Computed values

| formula | symmetry | method | remark | result |
|---|---|---|---|---|
| IrZrSi | Pnma | SevenNet-0 (machine-learned potential) | - | conventional cell volume 195.6 Å³; number of formula units Z 4 |
| PbRb2Br2I2 | I4/mmm | PET-OMAD-S (machine-learned potential) | - | cell volume 623.7 Å³; number of formula units Z 2 |
| Fe3Co7 | P4/mmm | r2SCAN | - | unit-cell volume (Z = 1) 112.0 Å³ |
| beta-AgI | - | vdW-DF3-opt2 | - | unit cell volume (4 atoms) 139.1 Å³ |
| Li4SiO4 | P-1 | rigid-ion Morse (force field) | - | cell volume 170.8 Å³; number of formula units Z 2 |
| spinel Sn3N4 | - | PBEsol | - | unit cell volume (Z = 8) 739.2 Å³ |
| B20 CoSi | P213 | PBE | - | unit cell volume (8 atoms) 86.89 Å³; volume per atom 10.86 Å³ |
| Al5InPAs5 | Cm | r2SCAN | - | unit cell volume (24 atoms) 558.9 Å³ |
| SrIBrF | C2/m | r2SCAN | - | cell volume 462.1 Å³; number of atoms in the cell 16; volume per atom 28.88 Å³ |
| RhNb2O7 | C2221 | r2SCAN+rVV10 | - | cell volume V 455.6 Å³; number of formula units Z 4 |
| HgCd2MgSeTe3 | Cm | HSE06 | - | conventional cell volume 533.2 Å³; number of formula units Z 2 |
| Ta3B4 | Immm | MS-PBEl | - | unit cell volume (Z = 2) 144.0 Å³ |
| Al5As4Sb | I-4m2 | GFN1-xTB (tight binding) | - | volume of the unit cell (20 atoms) 447.8 Å³ |
| Pb5SeTe4 | C2/m | PET-MAD-S 1.6 (machine-learned potential) | - | cell volume V 680.2 Å³; number of formula units Z 2 |
| B4CN4 | P3m1 | r2SCAN+rVV10 | - | volume of the unit cell (36 atoms) 210.6 Å³; volume per atom 5.850 Å³ |
| ScLuS2BrCl | Pmm2 | LDA | - | unit cell volume 143.2 Å³; number of formula units Z 1 |
| TaTi3 | Imm2 | r2SCAN | - | unit cell volume 140.5 Å³; number of atoms in the cell 8 |
| BiCu6SbTe8 | Amm2 | MACE-MPA-0 (machine-learned potential) | - | unit cell volume 933.1 Å³; number of formula units Z 2 |
| K2ClBr | R-3m | LDA | - | cell volume V (hexagonal axes) 362.9 Å³; number of atoms in the cell 12 |
| Os2Fe4Ti3Si3 | I4/mmm | r2SCAN | - | conventional cell volume (24 atoms) 289.9 Å³; volume per atom 12.08 Å³ |
| Au3Mo | I4/mmm | PET-OMat-S (machine-learned potential) | - | conventional cell volume 138.4 Å³; number of atoms in the cell 8 |
| Mo2WB3 | Cmcm | r2SCAN+D4 | - | unit-cell volume 245.5 Å³; number of formula units Z 4; volume per atom 10.23 Å³ |
| Ho2O3 | P-3m1 | PBEsol | not the ground state | unit-cell volume (Z = 1) 65.39 Å³ |
| Al2CuPSe2 | I-4m2 | PET-MAD-S 1.6+D3(BJ) (machine-learned potential) | - | volume of the unit cell (Z = 2) 250.6 Å³ |